DFT results

Within MACE-MPA-0 (machine-learned potential), Sr2HfRuO6 (I4/m, #87) is found to have a unit cell volume (20 atoms) of 265.4 Å³. Within PBE, half-Heusler MgAuSn (F-43m) is found to have a unit cell volume (Z = 4) of 275.3 Å³ and a volume per atom of 22.95 Å³.